Simulation summary

r2SCAN+rVV10 predicts that TlSe-type InGaSe2 in I4/mcm has a unit-cell volume of 404.6 Å³ and a number of formula units Z of 4.

PET-OMat-S (machine-learned potential) predicts that In₂BiTe in Cmcm has a cell volume V of 549.9 Å³, a number of atoms in the cell of 16 and a volume per atom of 34.37 Å³.

r2SCAN meta-GGA gives Rb₄BeH₆ in Cm a cell volume (22 atoms) of 474.1 Å³.

r2SCAN meta-GGA gives Nb2In2C in R-3m a unit cell volume (hexagonal axes, Z = 3) of 266.2 Å³ and a volume per atom of 17.75 Å³.